First-principles data

At the r2SCAN+rVV10 level, Na$_{2}$PdAs [Cmcm] shows a unit-cell volume of 333.9 Å³, a number of atoms in the cell of 16 and a volume per atom of 20.87 Å³.